First-principles data

## triclinic FrCsBr2Cl2 (space group P-1)
PBEsol results
unit cell volume: 491.7 Å³
number of atoms in the cell: 12
volume per atom: 40.97 Å³

## tetragonal CdAs (space group P42/mnm)
r²SCAN+rVV10 results
unit cell volume: 210.6 Å³
number of atoms in the cell: 8

## monoclinic Mn2VTe5 (space group C2/m)
r²SCAN+rVV10 results
unit cell volume (32 atoms): 823.4 Å³

## rhombohedral PtIr2Ge4 (space group R-3m)
PBEsol results
unit cell volume (hexagonal axes, Z = 3): 351.8 Å³

## rhombohedral Ba2Sn3O8 (space group R-3m)
r2SCAN results
unit cell volume (hexagonal axes): 638.4 Å³
number of formula units Z: 3
volume per atom: 16.37 Å³

## Zr3HfSb2As2 (space group P-6m2)
r2SCAN results
unit cell volume: 355.5 Å³
number of formula units Z: 2
volume per atom: 22.22 Å³

## monoclinic Zn2Cr2O7 (space group C2/c)
r²SCAN+U results
unit cell volume (Z = 4): 556.2 Å³
volume per atom: 12.64 Å³

## orthorhombic Ti2MoWGe4Si4 (space group C222)
PBEsol results
unit cell volume: 343.8 Å³
number of formula units Z: 2

## YbAgSi (space group P-62m)
r2SCAN results
unit cell volume (9 atoms): 178.0 Å³

## hexagonal Nb4Ga3 (space group P6/mmm)
SG4 results
unit cell volume (Z = 1): 112.6 Å³

## trigonal Sr3Hg2Mg2P4 (space group P-3m1)
PBEsol results
unit cell volume: 263.6 Å³
number of atoms in the cell: 11

## K2AuCoO4 (space group Pm)
PET-OMat-S (machine-learned potential) results
unit cell volume (Z = 1): 157.8 Å³